Calculated properties

Formula, Symmetry, Functional, Remark, Result
B4 La1 Mo3 O12, R32, r²SCAN+U, -, highest phonon frequency 1417 cm-1; highest longitudinal phonon frequency at gamma 1417 cm-1; mean phonon frequency 521 cm-1; Debye temperature of the mean phonon frequency 1000 K; widest phonon gap 209 cm-1; zero point energy 96.9 meV/atom
HfTi2Ni4Sb4, I-42m, r2SCAN, -, highest phonon frequency 288 cm-1; highest longitudinal phonon frequency at gamma 288 cm-1; mean phonon frequency 184 cm-1; Debye temperature of the mean phonon frequency 353 K; widest phonon gap 0 cm-1; zero point energy 34.2 meV/atom
F6 Fe1 Li1 Mn1, P321, r²SCAN+U, -, highest phonon frequency 577 cm-1; highest longitudinal phonon frequency at gamma 577 cm-1; mean phonon frequency 279 cm-1; Debye temperature of the mean phonon frequency 535 K; widest phonon gap 0 cm-1; zero point energy 51.8 meV/atom
Fe3 Pd5, Cmmm, r2SCAN, -, highest phonon frequency 258 cm-1; mean phonon frequency 153 cm-1; Debye temperature of the mean phonon frequency 293 K; widest phonon gap 0 cm-1; zero point energy 28.4 meV/atom; isochoric specific heat at 298 K 0.271 J/(g K)
MnGeO4, Cmmm, r²SCAN+U, -, highest phonon frequency 846 cm-1; mean phonon frequency 448 cm-1; Debye temperature of the mean phonon frequency 860 K; zero point energy 83.4 meV/atom; isochoric specific heat at 298 K 0.531 J/(g K)
Ca1 S8 Si2 Y2, Cc, r2SCAN, -, highest phonon frequency 582 cm-1; highest longitudinal phonon frequency at gamma 582 cm-1; mean phonon frequency 243 cm-1; Debye temperature of the mean phonon frequency 466 K; widest phonon gap 111 cm-1; zero point energy 45.2 meV/atom
Mn6Si2B, P-62m, r2SCAN, -, highest phonon frequency 615 cm-1; mean phonon frequency 268 cm-1; Debye temperature of the mean phonon frequency 513 K; widest phonon gap 164 cm-1; zero point energy 49.8 meV/atom; isochoric specific heat at 298 K 0.487 J/(g K)
F6 Mo1 Zn1, R-3, r²SCAN+U, -, highest phonon frequency 672 cm-1; highest longitudinal phonon frequency at gamma 664 cm-1; mean phonon frequency 267 cm-1; Debye temperature of the mean phonon frequency 512 K; widest phonon gap 0 cm-1; zero point energy 49.6 meV/atom
In1 Mg2 O6 W1, P1, r²SCAN+U, -, highest phonon frequency 802 cm-1; highest longitudinal phonon frequency at gamma 800 cm-1; mean phonon frequency 369 cm-1; Debye temperature of the mean phonon frequency 709 K; widest phonon gap 44 cm-1; zero point energy 68.7 meV/atom
CoRu7, P-6m2, r2SCAN, -, highest phonon frequency 271 cm-1; mean phonon frequency 195 cm-1; Debye temperature of the mean phonon frequency 374 K; widest phonon gap 0 cm-1; zero point energy 36.3 meV/atom; isochoric specific heat at 298 K 0.241 J/(g K)
Ba3EuTa2O9, P-3m1, r2SCAN, "has imaginary modes; may be too low, without LO-TO splitting", highest phonon frequency 803 cm-1
Ge1 Li1 Sm1, P-62m, r2SCAN, "may be too low, without LO-TO splitting", highest phonon frequency 376 cm-1
Mn4Al13Si4, F-43m, r2SCAN, -, highest phonon frequency 487 cm-1; mean phonon frequency 259 cm-1; Debye temperature of the mean phonon frequency 497 K; widest phonon gap 50 cm-1; zero point energy 48.2 meV/atom; isochoric specific heat at 298 K 0.666 J/(g K)
aluminium orthovanadate, Cmcm, r2SCAN, -, highest phonon frequency 1060 cm-1; highest longitudinal phonon frequency at gamma 1060 cm-1; mean phonon frequency 461 cm-1; Debye temperature of the mean phonon frequency 885 K; widest phonon gap 47 cm-1; zero point energy 85.8 meV/atom
Bi2 S4 Sr3 Te2, R-3m, r²SCAN+rVV10, -, highest phonon frequency 287 cm-1; highest longitudinal phonon frequency at gamma 287 cm-1; mean phonon frequency 134 cm-1; Debye temperature of the mean phonon frequency 257 K; widest phonon gap 0 cm-1; zero point energy 24.9 meV/atom
Sr2Ca2Sb2O, I4/mmm, r²SCAN+rVV10, -, highest phonon frequency 389 cm-1; highest longitudinal phonon frequency at gamma 350 cm-1; mean phonon frequency 157 cm-1; Debye temperature of the mean phonon frequency 301 K; widest phonon gap 0 cm-1; zero point energy 29.2 meV/atom